DFT results

Q: What does r2SCAN+rVV10 give for BiPtBa (C2/m, monoclinic)?
A: The reflectance (450 nm) is 36 %, the reflectance (550 nm) is 42 %, the reflectance (633 nm) is 43 % and the reflectance (650 nm) is 44 %.